Simulation summary

## 4H-Ge
DFT (PBEsol) results
conventional cell volume (8 atoms): 182.4 Å³

## CoPt2 (space group I4/mmm)
r2SCAN meta-GGA results
conventional cell volume: 84.11 Å³
number of atoms in the cell: 6

## In2H2Te2SO11 (space group C2/c)
r²SCAN+rVV10 results
conventional cell volume: 1858 Å³
number of formula units Z: 8

## LaNiGe (space group P63/mmc)
MACE-MPA-0 (machine-learned potential) results
conventional cell volume (Z = 2): 129.3 Å³

## Hf3ZrS4Se4 (space group Pm)
PBE+D3(BJ) results
conventional cell volume: 277.0 Å³
number of formula units Z: 1

## CrB-type CaSi (space group Cmcm)
revTPSS results
conventional cell volume: 188.2 Å³
number of atoms in the cell: 8

## GaIn3S4Te2 (space group P1)
SCAN+rVV10 results
conventional cell volume: 288.6 Å³
number of formula units Z: 1
volume per atom: 28.86 Å³

## Cs2Te2 (space group Pbam)
r²SCAN+rVV10 results
conventional cell volume (Z = 2): 350.0 Å³

## Ag3ZrS4 (space group P-43m)
PET-OMat-S (machine-learned potential) results
conventional cell volume: 230.4 Å³
number of atoms in the cell: 8

## Cu8Ru (space group I4/mmm)
PET-MAD-S 1.6 (machine-learned potential) results
conventional cell volume: 211.7 Å³
number of formula units Z: 2
volume per atom: 11.76 Å³

## PtCuMnMg (space group F-43m)
DFT (PBEsol) results
remark: not the ground state
conventional cell volume (Z = 4): 227.9 Å³

## MgPt4Ni2Pd2 (space group Imm2)
r2SCAN meta-GGA results
conventional cell volume (18 atoms): 258.0 Å³
volume per atom: 14.34 Å³